Calculated properties

U2N2Te (I4/mmm)
functional: PBEsol+SOC
net moment: 3.35 μB/formula unit

triclinic Fe3Li4O8V (P1, no. 1)
functional: r2SCAN+U
remark: the magnetic order is undecided
net moment: 0.00 μB/formula unit